DFT results

Crystal; Space group; Functional; Result
NaB2CO5; P1; DFT (r2SCAN); unit-cell volume (18 atoms) 257.0 Å³
La2Rh5Zn2In; P4/mbm; DFT (r2SCAN); "unit-cell volume 356.2 Å³; number of formula units Z 2"